First-principles data

ZnHg$_2$Te$_3$ (Cc) | r2SCAN+rVV10 | K$_0$: 46 GPa
Rb3SrIO6 (R3) | r2SCAN | K$_0$: 45 GPa
Co$_4$Cr$_2$P$_3$ (P$\bar{6}$) | r2SCAN | K$_0$: 195 GPa
Mg2HgZn2Se5 (C2) | r2SCAN+rVV10 | K$_0$: 57 GPa
Ga₂TeSeS (Cc) | r2SCAN+rVV10 | K$_0$: 32 GPa
C12H13NO (P21) | r2SCAN+rVV10 | K$_0$: 12 GPa
AgAs$_2$ (C2/c) | r2SCAN | K$_0$: 59 GPa
CaLa3Mg (C2/m) | r2SCAN | K$_0$: 23 GPa